First-principles data

With PBEsol, we obtain for KGaTe2 in I-42d a mean atomic volume of 35.2 Å3/atom.
With HSE06, we obtain for Ag2SrS2 in I41/amd a calculated smallest direct gap of 3.03 eV.
With LDA, we obtain for MnCd2I2Cl4 in C2/m a max. Γ phonon freq. (computed cell) of 233.8 cm⁻¹ and a largest local magnetic moment (spin contribution) of 4.710 μ_B.
With r2SCAN+rVV10, we obtain for Sn2InMnSe5 in Cmc21 a worst-axis ρ0λ of 837 ×10⁻¹⁶ Ω m² and a transport spin polarization of 97 %.
Calculations on Ba2GaPbN in P21/m with r2SCAN+rVV10, harmonic yield a minimum optical phonon frequency at q = 0 (r2SCAN, imaginary given as negative) of 44 cm⁻¹, a highest Γ-point phonon frequency without LO-TO splitting (r2SCAN) of 612 cm⁻¹, a lowest cell-doubling phonon frequency (r2SCAN, negative if imaginary) of 27 cm⁻¹, a largest-magnitude imaginary frequency in the r2SCAN phonon spectrum (shown as negative, 0 if none) of 0 cm⁻¹, a highest lattice vibrational frequency from the r2SCAN meta-GGA of 622 cm⁻¹ and a first moment of the normalized r2SCAN phonon density of states of 144 cm⁻¹.
With r2SCAN, we obtain for Zn9Zr2Sc in R-3m an elastic shear modulus of 57.3 GPa, a modulus of elasticity of 146 GPa, a ν of 0.27, a mass density of 7.02 g/cm3, a hydrostatic bulk modulus of 106 GPa and a universal elastic anisotropy index of 0.02.
Calculations on ReFeF6 in C2/m with r2SCAN+U yield a distance to the convex hull of 9 meV atom⁻¹, a mass density of 5.16 g/cm3 and a formation enthalpy with spin-orbit coupling of -2.402 eV per atom.
Calculations on H4SnNI3 in R3 with MACE-MPA-0 (machine-learned potential) yield a formation energy of -0.61 eV per atom.
With HSE06, we obtain for LiTlC4N4 in P-43m a calculated smallest direct gap of 7.92 eV, a mass density of 2.21 g/cm3 and an energy above the convex hull of competing phases of 541 meV atom⁻¹.
With r2SCAN, we obtain for CaTaVIr2 in I-4m2 a 11 component of the elastic stiffness tensor in Voigt notation of 232 GPa, a 12 component of the elastic stiffness tensor in Voigt notation of 134 GPa, a 13 component of the elastic stiffness tensor in Voigt notation of 121 GPa, a 33 component of the elastic stiffness tensor in Voigt notation of 230 GPa, a 44 component of the elastic stiffness tensor in Voigt notation of 49.6 GPa and a 66 component of the elastic stiffness tensor in Voigt notation of 64.2 GPa.
With r2SCAN + spin-orbit coupling, we obtain for LiEu2(CN2)I3 in Fd-3m a Eu orbital moment for magnetization along the a axis of -0.015 μ_B.
With r2SCAN with HSE06 band edges, we obtain for a Mg monovacancy in ZnMg3O4 in P-43m a number of unpaired electrons (q = -1) of 1 and a number of unpaired electrons (q = -2) of 0.00.